First-principles data

LiCuO2 (P3m1) | r²SCAN | cell volume 37.12 Å³ | number of formula units Z 1 | volume per atom 9.280 Å³
Chevrel phase CaMo₆S₈ | r²SCAN | cell volume (hexagonal axes) 841.1 Å³ | number of atoms in the cell 45
ordered PbHg₀.₅Zn₀.₅Se₂ (Pmmm) | MACE-MPA-0 (machine-learned potential) | cell volume (8 atoms) 211.6 Å³
Mg₂Zn₂S₃Te (R3m) | PET-OMat-S (machine-learned potential) | cell volume (hexagonal axes) 575.7 Å³ | number of formula units Z 3 | volume per atom 23.99 Å³
In₃Al₅P₆Bi₂ (R3m) | r²SCAN | cell volume (hexagonal axes) 1198 Å³ | number of formula units Z 3 | volume per atom 24.95 Å³
C₂₂H₃₄Co₂N₂O₂₀ (P1̄) | r²SCAN+rVV10 | cell volume 691.2 Å³ | number of atoms in the cell 80
In (Fm3̄m) | GGA-PBEsol | cell volume (4 atoms) 102.4 Å³ | volume per atom 25.61 Å³
CoAl2 (P-3m1) | DFT-LDA | cell volume 38.48 Å³ | number of atoms in the cell 3
Sr₂FeAlO₆ (P4/mmm) | r²SCAN | cell volume (Z = 1) 109.3 Å³ | volume per atom 10.93 Å³
Cd₂GaTaBi₄ (Pmm2) | r²SCAN | cell volume (8 atoms) 281.4 Å³
C₁₀H₂₄Cu₂N₄O₈ (P1̄) | HSE06+D3(BJ) (remark: not the ground state) | cell volume (Z = 1) 407.0 Å³
AlBNP (P6̄m2) | MACE-MPA-0+D3(BJ) (machine-learned potential) (remark: doubtful: it relaxed to a cell whose proportions differ from the given one's by over 8%) | cell volume 52.02 Å³ | number of atoms in the cell 4
MnAu6In (C2/m) | r²SCAN | cell volume (16 atoms) 283.2 Å³ | volume per atom 17.70 Å³
CuAuSn₂Sb₂ (P4̄m2) | r²SCAN | cell volume (6 atoms) 147.8 Å³ | volume per atom 24.63 Å³
C₄H₁₈Cl₃GdN₆O₈ (C2/c) | r²SCAN+rVV10 | cell volume (160 atoms) 1650 Å³
MgCoAl4 (Cmcm) | r²SCAN | cell volume (24 atoms) 373.0 Å³
Sr₃CaS₃O (Amm2) | r²SCAN | cell volume 395.0 Å³ | number of atoms in the cell 16 | volume per atom 24.69 Å³
thortveitite-type In₂Ge₂O₇ | GGA-PBEsol | cell volume 286.5 Å³ | number of formula units Z 2
Mn₂Rh₆B (Fm3̄m) | r²SCAN | cell volume (Z = 4) 481.7 Å³ | volume per atom 13.38 Å³
MnAuF₆ (R3̄) | CHGNet 0.3.0 (machine-learned potential) | cell volume (hexagonal axes) 341.2 Å³ | number of formula units Z 3
TiAl₄ (R3̄m) | HSE | cell volume (hexagonal axes) 247.9 Å³ | number of atoms in the cell 15
NbRu₂ (Fd3̄m) | SG4 | cell volume 363.5 Å³ | number of atoms in the cell 24 | volume per atom 15.14 Å³
Co₂AgAl (P6̄m2) | EAM (force field) | cell volume 56.17 Å³ | number of formula units Z 1
Cu₄Sb (I4/m) | r²SCAN | cell volume 137.8 Å³ | number of atoms in the cell 10 | volume per atom 13.78 Å³
ScBa₂TaO₆ (Pmm2) | GGA-PBEsol | cell volume (Z = 1) 138.2 Å³
KMnAmWO₆ (P2₁) | r²SCAN+U | cell volume 257.0 Å³ | number of atoms in the cell 20 | volume per atom 12.85 Å³
CrMoPAs₃ (Cm) | GGA-PBEsol | cell volume 180.4 Å³ | number of atoms in the cell 12
CsCeSnSe₃ (P2₁/m) | r²SCAN+rVV10 | cell volume (12 atoms) 435.6 Å³
ScPo (P6₃/mmc) | r²SCAN | cell volume 113.2 Å³ | number of formula units Z 2 | volume per atom 28.31 Å³
Sr₃BN₃ (P4/mmm) | r²SCAN+rVV10 | cell volume 121.3 Å³ | number of atoms in the cell 7
TaWIrCo₅ (Amm2) | GGA-PBEsol | cell volume (Z = 2) 191.1 Å³
CSe₂ (P6₃/mmc) | BEEF-vdW | cell volume (Z = 2) 104.1 Å³